Computed values

Calculations on Co3Ga2Sb2 (Immm) with r²SCAN (remark: the magnetic order is undecided) yield a maximum on-site magnetic moment of 1.04 Bohr magnetons, a volume magnetization μ_0M of 0.19 T, an unsigned degree of spin polarisation at E_F of 12 % and an energy of the lowest non-ferromagnetic order relative to the ferromagnetic state of 2 meV per magnetic atom.

Calculations on Ni2PdSnO5 (Pmm2) with r²SCAN+U+rVV10 yield a maximum on-site magnetic moment of 1.61 Bohr magnetons, a volume magnetization μ_0M of 0.00 T, an unsigned degree of spin polarisation at E_F of 0.00 % and an energy of the lowest non-ferromagnetic order relative to the ferromagnetic state of -31 meV per magnetic atom.

Calculations on BiNi2 (Pmma, #51) with r²SCAN+rVV10 (remark: the magnetic order is undecided) yield a maximum on-site magnetic moment of 0.88 Bohr magnetons, a volume magnetization μ_0M of 0.27 T, an unsigned degree of spin polarisation at E_F of 59 % and an energy of the lowest non-ferromagnetic order relative to the ferromagnetic state of 0.0 meV per magnetic atom.

Calculations on SrZn (Cmcm) with r²SCAN (remark: the magnetic order is undecided) yield a maximum on-site magnetic moment of 0.03 Bohr magnetons, a volume magnetization μ_0M of 0.03 T and an unsigned degree of spin polarisation at E_F of 3 %.

With r²SCAN, we obtain for Fe3Rh (Fm-3m, #225) a maximum on-site magnetic moment of 3.12 Bohr magnetons, a volume magnetization μ_0M of 2.22 T, an unsigned degree of spin polarisation at E_F of 36 % and an energy of the lowest non-ferromagnetic order relative to the ferromagnetic state of 231 meV per magnetic atom. Experimentally, Fe0.75Rh0.25 (alloy) has a saturation moment per atom of 2.39 μB (0 K).

Calculations on AlCoGa2 (Cmcm, #63) with r²SCAN yield a maximum on-site magnetic moment of 0.65 Bohr magnetons, a volume magnetization μ_0M of 0.00 T, an unsigned degree of spin polarisation at E_F of 0.00 % and an energy of the lowest non-ferromagnetic order relative to the ferromagnetic state of -9 meV per magnetic atom.

With r²SCAN, we obtain for Ca3HgN (Pm-3m, #221) a maximum on-site magnetic moment of 0.36 Bohr magnetons, a volume magnetization μ_0M of 0.00 T and an energy of the lowest non-ferromagnetic order relative to the ferromagnetic state of -106 meV per magnetic atom.

Calculations on Ti5Sb3N (P63/mcm) with r²SCAN (remark: the magnetic order is undecided) yield a maximum on-site magnetic moment of 0.13 Bohr magnetons, a volume magnetization μ_0M of 0.04 T, an unsigned degree of spin polarisation at E_F of 28 % and an energy of the lowest non-ferromagnetic order relative to the ferromagnetic state of 2 meV per magnetic atom.

Calculations on Fe9(OH)27·5H2O (P1, #1) with r²SCAN+U+rVV10 yield a maximum on-site magnetic moment of 4.03 Bohr magnetons, a volume magnetization μ_0M of 0.09 T and an energy of the lowest non-ferromagnetic order relative to the ferromagnetic state of -116 meV per magnetic atom.

Calculations on Ni8OSe15 (Cm, #8) with r²SCAN yield a maximum on-site magnetic moment of 1.26 Bohr magnetons.

With r²SCAN, we obtain for Fe2Pt (I4/mmm) a maximum on-site magnetic moment of 3.06 Bohr magnetons, a volume magnetization μ_0M of 1.89 T, an unsigned degree of spin polarisation at E_F of 73 % and an energy of the lowest non-ferromagnetic order relative to the ferromagnetic state of 14 meV per magnetic atom.

With r²SCAN+U, we obtain for Mg3Ni4MnO8 (I4/mmm) (remark: the magnetic order is undecided) a maximum on-site magnetic moment of 4.22 Bohr magnetons, a volume magnetization μ_0M of 0.39 T and an energy of the lowest non-ferromagnetic order relative to the ferromagnetic state of -91 meV per magnetic atom.